## Ba2RuCdN (space group P4/mmm, tetragonal)
r2SCAN+SOC results
unit cell volume: 130.3 Å³
number of atoms in the cell: 5

## Ca2RhHfO6 (space group P2_1/c, monoclinic)
r2SCAN meta-GGA results
unit cell volume: 239.8 Å³
number of formula units Z: 2
volume per atom: 11.99 Å³

## pyrite-type platinum diphosphide (space group Pa-3, cubic)
DFT (PBEsol) results
unit cell volume: 184.6 Å³
number of atoms in the cell: 12

## filled skutterudite LaFe4Sb12
r2SCAN+D4 results
unit cell volume: 761.3 Å³
number of formula units Z: 2

## InGa3Sc2N6 (space group R3, rhombohedral)
DFT (PBEsol) results
unit cell volume (hexagonal axes, Z = 3): 467.8 Å³

## Cs3K2AuSb2 (space group R-3m)
DFT (PBEsol) results
unit cell volume (hexagonal axes, 24 atoms): 951.4 Å³
volume per atom: 39.64 Å³

## HfTi3C2N2 (space group I4/mmm, tetragonal)
HSE06 hybrid DFT results
unit cell volume (16 atoms): 164.8 Å³

## Mg3Sc2Si3O12 (space group Pnma, orthorhombic)
r2SCAN meta-GGA results
unit cell volume (80 atoms): 896.8 Å³

## NbCo3Al2 (space group P4/mmm, tetragonal)
r2SCAN+rVV10 results
unit cell volume: 72.27 Å³
number of formula units Z: 1

## mercury selenide (space group P3_221, trigonal)
DFT-LDA results
unit cell volume: 144.6 Å³
number of atoms in the cell: 6

## half-Heusler titanium cobalt antimonide
r2SCAN+rVV10 results
unit cell volume: 198.8 Å³
number of atoms in the cell: 12

## MgNi2Si2 (space group I4/mmm, tetragonal)
r2SCAN meta-GGA results
unit cell volume: 138.4 Å³
number of formula units Z: 2